Computed values

formula, symmetry, functional, remark, result
monoclinic RuTaO4, C2/m, r2SCAN meta-GGA, the magnetic order is undecided, total spin moment per formula unit 0.00 μB
tetragonal Ni2Cu2N, P4/mmm, DFT (PBEsol), -, magnetic moment per formula unit 0.32 μB
tetragonal MnFe5Al6, P4/mmm, r2SCAN meta-GGA, -, magnetic moment 0.50 μB/formula unit
trigonal EuMn2Sb2, P3m1, r2SCAN meta-GGA, another spin order may be lower, magnetic moment 7.00 μB per formula unit
monoclinic CuN4H12I4, C2/m, r2SCAN+U+rVV10, -, total spin moment per formula unit 1.00 μB
tetragonal CrFe5Pd2, I4/mmm, v2-sregTM, doubtful; another spin order may be lower, magnetic moment 8.13 μB per formula unit
CeAu4ZnGa, I-4m2, WC, another spin order may be lower, net magnetic moment 0.52 μB per formula unit
tetragonal Zr2Ti2PbGa, I4mm, DFT (PBEsol), another spin order may be lower, net moment per formula unit 1.10 μB
GdSeF, P4/nmm, r2SCAN meta-GGA, -, magnetic moment 0.00 μB per formula unit
triclinic Ag4W5O17, P-1, HSE06 hybrid DFT, -, total spin moment 0.00 μB per formula unit
monoclinic MgMnO2, Cm, DFT (PBE), -, total magnetic moment 0.00 μB per formula unit
rhombohedral KPd3Bi4, R-3m, r2SCAN meta-GGA, -, net magnetic moment 0.00 μB per formula unit
tetragonal ZrSnTe, P4/nmm, r2SCAN meta-GGA, -, magnetic moment 0.00 μB/formula unit
hexagonal CrAs, P6_3/mmc, r2SCAN meta-GGA, -, net moment per formula unit 0.00 μB
rhombohedral SnGe4Te4Se, R3m, r2SCAN+rVV10, -, magnetic moment 0.00 μB per formula unit
trigonal CrNiSe2, P-3m1, DFT (PBE), doubtful, magnetic moment 2.23 μB/formula unit
Ba2MnO3, P-3m1, PBEsol+U, another spin order may be lower, net magnetic moment 5.00 μB per formula unit
B20 MnSi, P213, vdW-DF-C09, -, magnetic moment 0.96 μB/formula unit
hexagonal Ti4GaSn, P-6m2, r2SCAN meta-GGA, -, magnetic moment per formula unit 0.86 μB
hexagonal LaB3N4, P-62c, r2SCAN meta-GGA, -, total spin moment 0.00 μB per formula unit
triclinic La7Sc8ThO24, P-1, r2SCAN meta-GGA, -, net moment per formula unit 0.00 μB
tetragonal TiTaZn2, P4/mmm, SCAN+rVV10, -, magnetic moment 0.90 μB/formula unit
Sc2IrO6, P42/mnm, r2SCAN meta-GGA, -, net magnetic moment 0.00 μB per formula unit
cubic NaPtGa2, Fm-3m, r2SCAN meta-GGA, -, total spin moment per formula unit 0.00 μB